DFT results

When langasite-type La3Ga5SnO14 is calculated with r²SCAN, the volume of the unit cell is 306.8 Å³, the number of formula units Z is 1 and the volume per atom is 13.34 Å³.

We ran LDA on tetragonal Ba2In2O5 [P4/mmm, #123] and found that its volume of the unit cell is 141.6 Å³ and its number of formula units Z is 1.

We ran LDA on tetragonal ZnGeAl [P4mm, #99] and found that its volume of the unit cell (Z = 1) is 50.45 Å³.

We ran PBEsol on monoclinic PdNi3Ge4 [Pm, #6] and found that its volume of the unit cell is 110.6 Å³, its number of formula units Z is 1 and its volume per atom is 13.83 Å³.

We ran r²SCAN on tetragonal PtNi4 [I4/m, #87] and found that its volume of the unit cell (10 atoms) is 116.0 Å³.

We ran r²SCAN on Zr4Zn6AlSn5 [Fmmm] and found that its volume of the unit cell is 1220 Å³ and its number of atoms in the cell is 64.

We ran r²SCAN on tetragonal Ba2PdGa3Al4 [P-4m2, #115] and found that its volume of the unit cell is 223.4 Å³ and its number of formula units Z is 1.

We ran r²SCAN on cubic Ba3LaPd3Si20 [Pm-3n, #223] and found that its volume of the unit cell is 1106 Å³, its number of formula units Z is 2 and its volume per atom is 20.49 Å³.

We ran LDA on A15 Nb3Si [Pm-3n, #223] and found that its volume of the unit cell is 127.3 Å³ and its number of formula units Z is 2.

We ran r²SCAN on rhombohedral Sc3In3WO12 [R3, #146] and found that its volume of the unit cell (hexagonal axes, Z = 3) is 679.5 Å³.

We ran r²SCAN on monoclinic PtCu6Ga2 [C2/c, #15] and found that its volume of the unit cell is 459.4 Å³ and its number of formula units Z is 4.

We ran PET-OMat-S (machine-learned potential) on cubic ZrAuGa [F-43m, #216] and found that its volume of the unit cell (12 atoms) is 250.5 Å³.

We ran SevenNet-l3i5 (machine-learned potential) on B2 RhIn and found that its volume of the unit cell (2 atoms) is 34.13 Å³.

When tetragonal Gd2Zn2SbAsO2 [P4mm, #99] is calculated with r²SCAN, the volume of the unit cell is 149.5 Å³, the number of atoms in the cell is 8 and the volume per atom is 18.69 Å³.

We ran PBEsol on tetragonal In2AlGaSe4 [I-42m, #121] and found that its volume of the unit cell is 393.1 Å³ and its number of formula units Z is 2.

We ran r²SCAN on rhombohedral SrSc2B2O7 [R32, #155] and found that its volume of the unit cell (hexagonal axes, 36 atoms) is 598.3 Å³.